DFT results

Q: What does r2SCAN+rVV10 give for the (0 1 0) surface of HfS$_3$ (space group Cmcm) (terminated by 2 S over Hf)?
A: The cleavage energy is 18.4 meV/Å² and the tensile surface stress averaged over directions is -0.1 N/m.